formula; space group; system; functional; remark; result
SnP4; P21/c; electrons; r2SCAN with spin–orbit coupling; The undoped crystal's own electrons and holes change the coefficient by 10 μV/K or more up to 10²¹ per cm³ at 300 K, up to 10²¹ at 600 K and up to 10²¹ at 900 K, and the second set's often at heavier doping and lower temperature too. Those values hang on the overlap, and on giving electrons and holes the same relaxation time. r2SCAN can close a real gap. HSE06 gives these bands no gap; "maximum S²σ/τ at 300 K 13 ×10¹⁰ W/(m K² s); maximum S²σ/τ at 600 K 25 ×10¹⁰ W/(m K² s); maximum S²σ/τ at 900 K 23 ×10¹⁰ W/(m K² s)"
Ag2 S1 Te1; #36; p-type conduction; r2SCAN with spin–orbit coupling; The undoped crystal's own electrons and holes change the coefficient by 10 μV/K or more up to 10²⁰ per cm³ at 300 K, up to 10²⁰ at 600 K and up to 10²¹ at 900 K, and the second set's often at heavier doping and lower temperature too. Those values, of which some even have their sign reversed, hang on the overlap, and on giving electrons and holes the same relaxation time. r2SCAN can close a real gap. HSE06 gives these bands no gap; "maximum S²σ/τ at 300 K 0.92 ×10¹⁰ W/(m K² s); maximum S²σ/τ at 600 K 2.3 ×10¹⁰ W/(m K² s); maximum S²σ/τ at 900 K 3.2 ×10¹⁰ W/(m K² s)"
In2 O5 Ti1; #62; p-type conduction; r2SCAN with spin–orbit coupling; The holes are so heavy that they may hop rather than move in bands, which the calculation assumes; maximum S²σ/τ at 600 K 20 ×10¹⁰ W/(m K² s)
Ca2 N3 V1; #15; p-type conduction; HSE06 with spin–orbit coupling; -; "maximum S²σ/τ at 300 K 16 ×10¹⁰ W/(m K² s); maximum S²σ/τ at 600 K 27 ×10¹⁰ W/(m K² s); maximum S²σ/τ at 900 K 33 ×10¹⁰ W/(m K² s)"